{"compound": "ZnZrGe", "space_group": "I4/mmm, tetragonal", "method": "r2SCAN", "atomic volume [Å³/atom]": 17.4}